DFT results

CrRh3O6 in P2/c / r2SCAN+U / mean atomic volume: 10.1 Å³ per atom
Sc5Rh4Sn in P4/mmm / r²SCAN / mean atomic volume: 17.8 Å³ per atom
CaYMn4Ge4 in P4/mmm / r²SCAN / mean atomic volume: 18.5 Å³ per atom
PtRh3V4 in Pmma / r²SCAN / mean atomic volume: 13.8 Å³ per atom
In2Ga2P3As in Cmm2 / GGA-PBEsol / mean atomic volume: 23.3 Å³ per atom
MgPd2Ti in Fm-3m / rSCAN / mean atomic volume: 15.6 Å³ per atom
Ag8Al4Y in I4/mmm / r²SCAN / mean atomic volume: 17.6 Å³ per atom
TlICl in I4/mmm / r2SCAN+rVV10 / mean atomic volume: 35.7 Å³ per atom
Au2Co2In3Sb3 in P3m1 / HSEsol / mean atomic volume: 20.1 Å³ per atom
Ge4Ni7 in Imm2 / r²SCAN / mean atomic volume: 12.0 Å³ per atom
AlErO8P2 in I-4m2 / SevenNet-0 (machine-learned potential) / mean atomic volume: 10.7 Å³ per atom
AgHfZr2 in P4/mmm, under biaxial strain of +1% in the (110) plane / OFR2 / mean atomic volume: 21.0 Å³ per atom